Q: What does r2SCAN+rVV10 give for Ag3TeSe3Cl in R3m?
A: The cell volume (hexagonal axes) is 657.6 Å³, the number of formula units Z is 3 and the volume per atom is 27.40 Å³.

Q: What does SevenNet-l3i5 (machine-learned potential) give for Zr4CN in Cmmm?
A: The cell volume V (12 atoms) is 202.1 Å³.

Task: estimate the DFT (r2SCAN) result for Gd8AuGa7O24 (gadolinium gold gallium oxide) in P-1.
Answer: volume of the unit cell (40 atoms) 462.8 Å³ and volume per atom 11.57 Å³

Q: What does PET-OMAD-S+D3(BJ) (machine-learned potential) give for BaSr2CaTe4 in P2/m?
A: The volume of the unit cell is 277.1 Å³, the number of atoms in the cell is 8 and the volume per atom is 34.64 Å³.

Task: estimate the DFT (PBE) result for Rb3LuCl6 (rubidium lutetium chloride) in P21/c.
Answer: conventional cell volume 701.6 Å³ and number of atoms in the cell 20

Task: estimate the MACE-MPA-0 (machine-learned potential) result for LiTa3O8 (lithium tantalum oxide) in C2/c.
Answer: volume of the unit cell 570.3 Å³ and number of formula units Z 4

Task: estimate the DFT (r2SCAN) result for MgAl10O16 in P2/m.
Answer: unit cell volume 248.7 Å³ and number of formula units Z 1

Q: What does rev-vdW-DF2 give for ScHBr2 in P63/mmc?
A: The unit cell volume (8 atoms) is 153.7 Å³.

Q: What does PBEsol+D3 give for zinc-blende GeC in F-43m?
A: The conventional cell volume is 95.39 Å³ and the number of formula units Z is 4.

Q: What does MACE-MPA-0 (machine-learned potential) give for hexagonal Ag2O in P-3m1?
A: The unit-cell volume is 43.51 Å³ and the number of atoms in the cell is 3.

Q: What does PET-OMAD-S+D3(BJ) (machine-learned potential) give for C12H12N2Te2 in P-1?
A: The volume of the conventional unit cell (28 atoms) is 296.0 Å³.

Q: What does DFT (PBEsol) give for CoFe3 in P4/mmm?
A: The cell volume V is 44.02 Å³ and the number of formula units Z is 1.

Task: estimate the DFT (PBEsol) result for La4FeCuCo2Ge8 in Cm.
Answer: unit cell volume 605.0 Å³, number of atoms in the cell 32 and volume per atom 18.90 Å³

Q: What does DFT (r2SCAN) give for Ba2ZrTiO6 (barium zirconium titanium oxide) in Fm-3m?
A: The cell volume V (40 atoms) is 549.6 Å³ and the volume per atom is 13.74 Å³.

Task: estimate the PET-OMat-S (machine-learned potential) result for Cd3SSe2 in Immm.
Answer: unit cell volume 273.4 Å³ and number of formula units Z 2

Task: estimate the DFT (r2SCAN) result for Hf3Ti5In2 intermetallic in C2.
Answer: volume of the conventional unit cell (20 atoms) 392.4 Å³ and volume per atom 19.62 Å³

Task: estimate the SCAN result for GaAl2P2As in I-4m2.
Answer: conventional cell volume (Z = 2) 253.3 Å³

Task: estimate the PET-OMAD-S (machine-learned potential) result for BaVSbO6 in P312.
Answer: unit cell volume 133.1 Å³ and number of atoms in the cell 9

Task: estimate the r2SCAN+rVV10 result for CdGaAlSe4 (cadmium gallium aluminum selenide) in I-4.
Answer: unit cell volume (14 atoms) 356.7 Å³

Task: estimate the r2SCAN+rVV10 result for CsNd2CuS4 (cesium neodymium copper sulfide) in Cmcm.
Answer: unit cell volume (Z = 4) 823.4 Å³

Task: estimate the DFT (r2SCAN) result for Sc5PdAl4 intermetallic in P4/mmm.
Answer: cell volume (10 atoms) 189.4 Å³

Q: What does DFT (PBEsol) give for SrCaSn in Pnma?
A: The unit cell volume (12 atoms) is 405.5 Å³ and the volume per atom is 33.79 Å³.

Task: estimate the DFT (r2SCAN) result for Pd2BeAl in P4/mmm.
Answer: unit-cell volume (Z = 1) 50.92 Å³

Q: What does r2SCAN+rVV10 give for Y3Sb2As in I4/mmm?
A: The unit cell volume (Z = 2) is 334.4 Å³.

Task: estimate the optB88-vdW result for hcp Dy in P63/mmc.
Answer: unit cell volume 61.50 Å³, number of atoms in the cell 2 and volume per atom 30.75 Å³

Q: What does r2SCAN+rVV10 give for PbCdSiS4 in Pnma?
A: The volume of the unit cell (28 atoms) is 675.1 Å³.

Task: estimate the r2SCAN+rVV10 result for TiMoBr6 (titanium molybdenum bromide) in F222.
Answer: conventional cell volume (Z = 8) 1788 Å³

Task: estimate the r2SCAN+SOC result for Sr3Zn3BiAs2H3 in R3.
Answer: unit cell volume (hexagonal axes, 36 atoms) 715.5 Å³

Q: What does DFT (r2SCAN) give for CoAlGe (cobalt aluminum germanide) in Pnma?
A: The unit cell volume (Z = 4) is 170.2 Å³.

Task: estimate the r2SCAN+U result for Al3VO6 (aluminum vanadium oxide) in C2.
Answer: cell volume (Z = 8) 712.0 Å³

Q: What does r2SCAN+SOC give for Pt2RhAuZn2 intermetallic in I4/mmm?
A: The unit-cell volume (24 atoms) is 350.2 Å³.

Q: What does DFT (r2SCAN) give for Ti28Au12Si2C21 in P1?
A: The unit cell volume (Z = 1) is 800.1 Å³ and the volume per atom is 12.70 Å³.